First-principles data

Rh$_2$ThZn in P4/mmm, no. 123, spin-orbit: if heavy by Ziman's formula (on r²SCAN's electron-phonon coupling, with PBEsol's spin-orbit correction) => r2SCAN phonon-limited temperature coefficient of resistivity α at 300 K with any correction for spin-orbit coupling 0.348 % per K